DFT results

Compound; Symmetry; Case; Functional; Electron-phonon resistivity at 300 K [μΩ·cm]
tetragonal magnesium rhodium zinc germanide (MgRh4Zn2Ge); #123; -; r2SCAN; 4.4
tetragonal ruthenium aluminum boride (Ru4Al3B2); #123; -; r2SCAN; 17.0
Cu3Al; Pmmn; -; r2SCAN; 4.4
SrAgPdGe2; I-4m2; -; PBEsol; 19.8
rhombohedral scandium hafnium nitride (Sc4HfN4); #166; -; r2SCAN; 28.0
trigonal thallium niobium selenide (TlNb6Se8); #147; -; r2SCAN; 267.8
ErCo2B2; I4/mmm; -; r2SCAN; 13.0
NbZr3C2N2; Cmmm; -; r2SCAN; 22.7
Ca2PdSn3; Cm; -; PBEsol; 65.7
tetragonal zirconium copper antimonide (Zr2CuSb3); #115; -; r2SCAN; 40.0
tetragonal uranium palladium silicide (UPd2Si2); #139; -; PBEsol; 65.0
tetragonal niobium copper silicide (NbCuSi2); #129; -; r2SCAN; 27.0
orthorhombic intermetallic ZrZnGaAl; #47; -; r2SCAN; 7.1
AuCu3-type PrSn3; -; -; r2SCAN; 30.0
AgCuAl4; P4/mcc; on the lattice of IrCuAl4; PBEsol; 9.7
cubic yttrium aluminum oxide (Y6Al2O); #225; -; r2SCAN; 63.5